According to r²SCAN, Bi2WO6 (space group Pca21) has a frequency of the strongest IR mode of 700 cm^-1, an I_IR of the strongest band of 1458 km/mol, a total IR intensity of 12630 km/mol and a max. polar LO freq. of 985 cm^-1.

According to r²SCAN+U and HSE06, monoclinic Mn₂CoSiO₄ (space group Cm) has a frequency of the strongest IR mode of 875 cm^-1, an I_IR of the strongest band of 921 km/mol, a total IR intensity of 5148 km/mol and a max. polar LO freq. of 951 cm^-1.

According to r²SCAN and HSE06, tetragonal Bi₂GdO₄Br (space group P4/mmm) has a frequency of the strongest IR mode of 265 cm^-1, an I_IR of the strongest band of 4669 km/mol, a total IR intensity of 7109 km/mol and a max. polar LO freq. of 532 cm^-1.

According to r²SCAN, trigonal InYTeO₆ (space group P-31c) has a frequency of the strongest IR mode of 497 cm^-1, an I_IR of the strongest band of 1701 km/mol, a total IR intensity of 6731 km/mol and a max. polar LO freq. of 726 cm^-1.

According to r²SCAN+rVV10 and r²SCAN, CsNaS (space group P4/nmm) has a frequency of the strongest IR mode of 198 cm^-1, an I_IR of the strongest band of 345 km/mol, a total IR intensity of 580 km/mol and a max. polar LO freq. of 269 cm^-1.

At the r²SCAN+rVV10 and r²SCAN level, hexagonal molybdenum ditelluride (MoTe₂) (space group P-6m2) shows a frequency of the strongest IR mode of 239 cm^-1, an I_IR of the strongest band of 272 km/mol, a total IR intensity of 280 km/mol and a max. polar LO freq. of 294 cm^-1.

At the r²SCAN+rVV10 and r²SCAN level, BiAsO3 (space group P21/c) shows a frequency of the strongest IR mode of 469 cm^-1, an I_IR of the strongest band of 830 km/mol, a total IR intensity of 4373 km/mol and a max. polar LO freq. of 751 cm^-1.

At the r²SCAN level, monoclinic Bi₂AgS₃Cl (space group P2₁/m) shows a frequency of the strongest IR mode of 87 cm^-1, an I_IR of the strongest band of 1237 km/mol, a total IR intensity of 4023 km/mol and a max. polar LO freq. of 307 cm^-1.

According to r²SCAN+rVV10 and r²SCAN, monoclinic AuLiI₄ (space group P2₁/c) has a frequency of the strongest IR mode of 228 cm^-1, an I_IR of the strongest band of 254 km/mol, a total IR intensity of 895 km/mol and a max. polar LO freq. of 249 cm^-1.

At the r²SCAN level, CaBiO2Cl (space group P21/m) shows a frequency of the strongest IR mode of 305 cm^-1, an I_IR of the strongest band of 1281 km/mol, a total IR intensity of 3057 km/mol and a max. polar LO freq. of 621 cm^-1.

According to r²SCAN, monoclinic sodium aluminum hexahydride (Na₃AlH₆) (space group P2₁/c) has a frequency of the strongest IR mode of 758 cm^-1, an I_IR of the strongest band of 2172 km/mol, a total IR intensity of 14574 km/mol and a max. polar LO freq. of 1486 cm^-1.

At the r²SCAN level, trigonal Sc₂YN₃ (space group P-3m1) shows a frequency of the strongest IR mode of 254 cm^-1, an I_IR of the strongest band of 9286 km/mol, a total IR intensity of 14010 km/mol and a max. polar LO freq. of 625 cm^-1.